DFT results

crystal	symmetry	functional	result
VCoSi	R-3m, No. 166	DFT-LDA	volume of the unit cell (hexagonal axes, 18 atoms) 232.2 Å³; volume per atom 12.90 Å³
SrCaIn4As4	P-3m1, No. 164	r²SCAN	volume of the unit cell 276.7 Å³; number of atoms in the cell 10
Mg2STe	I-42d	r²SCAN	volume of the unit cell 441.3 Å³; number of formula units Z 4
CsCdI3	Pnma, No. 62	r2SCAN+rVV10	volume of the unit cell (Z = 4) 818.8 Å³
CGe8Si3	P3m1, No. 156	MACE-MPA-0 (machine-learned potential)	volume of the unit cell (Z = 1) 248.7 Å³
In4BiSb3	P-43m, No. 215	GGA-PBEsol	volume of the unit cell (Z = 1) 283.4 Å³
hcp Cd	-	GGA-PBEsol	volume of the unit cell 42.71 Å³; number of atoms in the cell 2
Hf5TiN6	P-3m1, No. 164	SevenNet-l3i5 (machine-learned potential)	volume of the unit cell 136.6 Å³; number of formula units Z 1; volume per atom 11.38 Å³